First-principles data

| Crystal | Space group | System | Method | Remark | Result |
|---|---|---|---|---|---|
| hawleyite (CdS) | - | interstitial titanium atom (Ti_i) | r²SCAN with HSE06 band edges | further charges may be stable | emission width at 300 K (hole capture at charge +2) 0.46 eV |
| delta′-SrSiO3 | - | nitrogen substituting for oxygen (N_O), crystallographic site 4e, x/a = 0.32, y/b = 0.06, z/c = 0.54 | r²SCAN with HSE06 band edges | - | emission width at 300 K (electron capture at charge 0) 0.82 eV |
| β-Lu2Si2O7 | - | nitrogen substituting for oxygen (N_O), Wyckoff site 2c, atomic coordinates 0, 0, 0.5 | hybrid DFT (HSE06) | - | emission width at 300 K (electron capture at charge 0) 0.82 eV |
| ZnSe | - | zirconium substituting for zinc (Zr_Zn) | DD-RSH-CAM | further charges may be stable | emission width at 300 K (hole capture at charge +1) 0.34 eV |
| ZnZrNb2O8 | P2 | interstitial H | r²SCAN with HSE06 band edges | - | emission width at 300 K (hole capture at charge 0) 0.66 eV |
| NbS3-I | P-1, no. 2 | missing sulfur atom (v_S), Wyck. 2i, x/a = 0.38, y/b = 0.38, z/c = 0.19 | r²SCAN+rVV10 with HSE06 band edges | - | emission width at 300 K (electron capture at charge +1) 0.30 eV |
| CaBi6V4O20 | P-1 | Co on V's site, site 2i at 0.34 0.38 0.25 | r²SCAN with HSE06 band edges | - | emission width at 300 K (hole capture at charge -2) 0.56 eV |
| SrCuSbOSe2 | P21/m, no. 11 | fluorine substituting for selenium (F_Se), crystallographic site 2e, x/a = 0.58, y/b = 0.25, z/c = 0.71 | r²SCAN with HSE06 band edges | - | emission width at 300 K (hole capture at charge -1) 0.37 eV |
| ordered CdSe0.25S0.75 | Pmn21, no. 31 | nitrogen substituting for sulfur (N_S), crystallographic site 2a located at 0, 0.83, 0.11 | r²SCAN+rVV10 with HSE06 band edges | - | emission width at 300 K (electron capture at charge 0) 0.31 eV |
| PdSeO3 | P21/m, no. 11 | interstitial hydrogen atom (H_i) | r²SCAN+rVV10 with HSE06 band edges | - | emission width at 300 K (electron capture at charge +1) 0.48 eV |
| monoclinic ZrO2 | P21/c, no. 14 | interstitial potassium atom (K_i) | r²SCAN with HSE06 band edges | further charges may be stable | emission width at 300 K (hole capture at charge 0) 0.51 eV |
| Tb3CuSiSe7 | P63 | Co on Cu's site | r²SCAN with HSE06 band edges | - | emission width at 300 K (electron capture at charge +1) 0.30 eV |